Cu5Ta3 in P-6m2 by PBEsol → unit cell volume (8 atoms) 115.3 Å³
Ag2CoF5 in C2/c by r²SCAN → unit cell volume (32 atoms) 429.1 Å³
Mg2Mn3Fe7O16 in Cm by r²SCAN+U → unit cell volume 612.1 Å³, number of atoms in the cell 56, volume per atom 10.93 Å³
orthorhombic YAlO3 by r²SCAN0 → unit cell volume 200.0 Å³, number of atoms in the cell 20